GdMg11FeSi11O36 (P1)
functional: r2SCAN
cell volume V: 507.6 Å³
number of formula units Z: 1